First-principles data

NaZr2VSe4 in R-3m was studied in r2SCAN+rVV10, where its conventional cell volume (hexagonal axes, 24 atoms) equals 492.5 Å³.